First-principles data

* MnTa (Pm-3m, No. 221): PBE cell volume 28.66 Å³, number of formula units Z 1, volume per atom 14.33 Å³
* Bi₂PbZn (P4/mmm, No. 123): PET-OMat-S (machine-learned potential) unit cell volume 114.1 Å³, number of formula units Z 1, volume per atom 28.53 Å³
* CaCoF₄ (P2/c, No. 13): PBE+U conventional cell volume (12 atoms) 157.3 Å³, volume per atom 13.11 Å³
* STe₅Zn₆ (P-4m2, No. 115): Stillinger-Weber (force field) unit cell volume 322.1 Å³, number of formula units Z 1
* PtCu3 (Pm-3m): PBE conventional cell volume 51.82 Å³, number of formula units Z 1, volume per atom 12.96 Å³
* Cd3Mg2SeTe4 (R3m): PET-OMat-S (machine-learned potential) unit cell volume (hexagonal axes) 1028 Å³, number of atoms in the cell 30, volume per atom 34.28 Å³
* MnTe₂Zn (P-3m1, No. 164): PBEsol unit-cell volume 90.29 Å³, number of formula units Z 1
* Mg₆S₂Se₅Zn (R3m, No. 160): PBE0 conventional cell volume (hexagonal axes, Z = 3) 1041 Å³
* Rh₃Sb (I4/mmm, No. 139): PBEsol cell volume V (8 atoms) 119.2 Å³
* PrMg5 (P6/mmm): revTPSS conventional cell volume 152.0 Å³, number of formula units Z 1
* GaN₅SiTi₂ (P2₁/c, No. 14): r2SCAN volume of the unit cell (Z = 8) 818.6 Å³
* Al3BN4 (P63mc): PBEsol volume of the unit cell 147.8 Å³, number of formula units Z 2, volume per atom 9.234 Å³
* AlCrSi₂ (Cmcm, No. 63): r2SCAN cell volume (16 atoms) 217.1 Å³
* c-BP: vdW-DF3-opt2 volume of the unit cell (Z = 4) 93.62 Å³, volume per atom 11.70 Å³
* CdCo₄MgO₈ (F-43m, No. 216): PBE cell volume V (56 atoms) 574.6 Å³, volume per atom 10.26 Å³
* Co₂Ge₄NbNi₂W₃ (Pm, No. 6): PBEsol unit cell volume 160.0 Å³, number of formula units Z 1
* TiAl3 (Fm-3m): MACE-MPA-0 (machine-learned potential) unit cell volume 265.1 Å³, number of formula units Z 4, volume per atom 16.57 Å³
* Be₂PbSb₄Sn (I-4, No. 82): r2SCAN volume of the unit cell (Z = 2) 461.2 Å³, volume per atom 28.82 Å³
* CaO₆Pb₂Sr (Pmc2₁, No. 26): r2SCAN volume of the conventional unit cell 284.5 Å³, number of formula units Z 2
* B₂NSb (R3m, No. 160): PBE conventional cell volume (hexagonal axes) 149.3 Å³, number of formula units Z 3
* PdTa (Pm-3m, No. 221): SCAN cell volume V 32.55 Å³, number of atoms in the cell 2, volume per atom 16.28 Å³
* LiMnSe₂ (R3m, No. 160): r2SCAN unit cell volume (hexagonal axes) 285.6 Å³, number of formula units Z 3, volume per atom 23.80 Å³
* CdMg₃Se₄ (P-43m, No. 215): r2SCAN unit cell volume 215.2 Å³, number of formula units Z 1
* Cl₉K₃Sb₂ (P321, No. 150): PBEsol unit-cell volume (Z = 1) 448.0 Å³, volume per atom 32.00 Å³
* CdHg₃S₄ (P-43m, No. 215): LDA unit cell volume 195.9 Å³, number of formula units Z 1
* CrHf₂N₃ (P-3m1, No. 164): SevenNet-l3i5 (machine-learned potential) volume of the unit cell 127.8 Å³, number of formula units Z 2, volume per atom 10.65 Å³
* BiISe (Pnma, No. 62): optB88-vdW cell volume 405.7 Å³, number of atoms in the cell 12, volume per atom 33.81 Å³
* GePtZr (Pnma, No. 62): HSE06 unit cell volume (12 atoms) 203.9 Å³
* AmO₄Rb₄ (C2/m, No. 12): r2SCAN conventional cell volume (18 atoms) 391.1 Å³
* LuAuSnS3 (Cmcm): r2SCAN cell volume 567.0 Å³, number of atoms in the cell 24, volume per atom 23.63 Å³
* SbSc₂Se (C2/m, No. 12): PET-MAD-S 1.6 (machine-learned potential) unit cell volume (Z = 2) 183.0 Å³
* Pb4GeCSn2 (Pm): PBEsol cell volume 212.4 Å³, number of formula units Z 1